Calculated properties

1. LiBe2PCl2 (P-3m1): r²SCAN+rVV10 conventional cell volume 93.48 Å³, number of formula units Z 1
2. FeAg7O2 (R-3m): r2SCAN conventional cell volume (hexagonal axes, 60 atoms) 921.0 Å³
3. WMoO6 (Fm-3m): PBEsol+U conventional cell volume 438.0 Å³, number of formula units Z 4, volume per atom 13.69 Å³
4. K3Cu3Th2S7 (Cmcm): r2SCAN conventional cell volume (60 atoms) 1420 Å³
5. C3Si2 (I4_1/amd): GFN1-xTB (tight binding) conventional cell volume 196.7 Å³, number of atoms in the cell 20
6. NaZn4As3 (R-3m): r2SCAN conventional cell volume (hexagonal axes) 485.3 Å³, number of formula units Z 3, volume per atom 20.22 Å³
7. Ba2GeSe4 (P2_1/m): HSE06 conventional cell volume (14 atoms) 442.7 Å³
8. LaScTa2O8 (C2): r²SCAN+SOC conventional cell volume 297.9 Å³, number of atoms in the cell 24
9. VSi5C6 (P3m1): PET-OMat-S (machine-learned potential) conventional cell volume 128.2 Å³, number of atoms in the cell 12
10. InGa5As5Sb (P3m1): HSE06 conventional cell volume (12 atoms) 297.9 Å³
11. ordered Sn0.625Ge0.375 (P-43m): SevenNet-0 (machine-learned potential) conventional cell volume 254.2 Å³, number of atoms in the cell 8, volume per atom 31.78 Å³
12. CaAgP (P6_3/mmc): HSE06 conventional cell volume (6 atoms) 126.1 Å³
13. MgZnAl4Se8 (R3m): MACE-MPA-0 (machine-learned potential) conventional cell volume (hexagonal axes) 939.4 Å³, number of formula units Z 3
14. TeClF5 (tellurium chloride pentafluoride) (Cc): r²SCAN+D4 conventional cell volume (Z = 4) 495.3 Å³
15. SrCo2In2 (I4/mmm): r2SCAN conventional cell volume (10 atoms) 213.2 Å³, volume per atom 21.32 Å³
16. Na2BaSrAs2 (P-4m2): PBEsol+D3 conventional cell volume 190.0 Å³, number of atoms in the cell 6
17. β-silicon nitride (P6_3/m): SevenNet-0+D3(BJ) (machine-learned potential) conventional cell volume (14 atoms) 146.4 Å³, volume per atom 10.46 Å³
18. ordered Ti0.5Zr0.5Se2 (P-3m1): rVV10 conventional cell volume 145.3 Å³, number of atoms in the cell 6, volume per atom 24.21 Å³
19. fluorite-type Al2Cu: PBEsol conventional cell volume 188.2 Å³, number of atoms in the cell 12
20. In3Al3SbP2As3 (P31m): optB86b-vdW conventional cell volume 310.9 Å³, number of formula units Z 1
21. half-Heusler niobium iron antimonide: PBE conventional cell volume 210.9 Å³, number of formula units Z 4
22. Zr5In2C3 (R-3m): r2SCAN conventional cell volume (hexagonal axes) 520.2 Å³, number of atoms in the cell 30
23. Cr3Ru (P4/mmm): PBEsol conventional cell volume 47.25 Å³, number of formula units Z 1, volume per atom 11.81 Å³
24. ZnSiN2 (zinc silicon nitride) (R3m): PBE+D3(BJ) conventional cell volume (hexagonal axes) 126.1 Å³, number of formula units Z 3